compound	symmetry	theory	result
wollastonite (calcium metasilicate)	P-1	r²SCAN	unit cell volume (30 atoms) 397.2 Å³; volume per atom 13.24 Å³
Sc2HfN2	R-3m	GGA-PBEsol	volume of the unit cell (hexagonal axes) 208.1 Å³; number of formula units Z 3